Computed values

| Compound | Space group | Method | Result |
|---|---|---|---|
| cubic ordered In0.75Ga0.25P | P-43m, no. 215 | r²SCAN | frequency of the highest optical mode at Γ in the computed cell 334.9 cm^-1; ΔH_mix relative to InP (F-43m) and GaP (F-43m) 18.91 meV atom⁻¹ |
| monoclinic AsSeCl | P2_1/m, no. 11 | HSE06+D3(BJ) | frequency of the highest optical mode at Γ in the computed cell 287.5 cm^-1 |